Simulation summary

Calculations on Sc5S6 (C2/m, No. 12) (ion: He, by: interstitial, directions: 1) with a learned potential (on structures that it relaxed and DFT didn't) yield a ML-potential diffusion barrier for interstitial helium along the most favourable path of 2.67 eV.